Computed values

CaSn (Cmcm) | r²SCAN | unit cell volume: 242.6 Å³ | number of atoms in the cell: 8
ZrTa₅C₆ (P-3m1, No. 164) | GGA-PBEsol | cell volume V (Z = 1): 134.7 Å³
AlVO₄ (aluminum orthovanadate) (P6₃mc, No. 186) | r²SCAN | unit-cell volume: 251.2 Å³ | number of formula units Z: 2 | volume per atom: 20.93 Å³
Ca₄O₂(CO₄) (P-3, No. 147) | r²SCAN | unit cell volume: 290.8 Å³ | number of formula units Z: 2 | volume per atom: 13.22 Å³
CaSnO₂ (R3m, No. 160) | GGA-PBEsol | volume of the unit cell (hexagonal axes, 12 atoms): 200.2 Å³
K3B6O10Br (R3m) | revPBE+D3 | unit cell volume (hexagonal axes): 798.0 Å³ | number of atoms in the cell: 60
SiO₂ (silicon dioxide) (C222₁, No. 20) | optB88-vdW | volume of the conventional unit cell (24 atoms): 342.1 Å³ | volume per atom: 14.25 Å³
Mo₃Mn (Cmmm, No. 65) | vdW-DF-cx | conventional cell volume (8 atoms): 115.6 Å³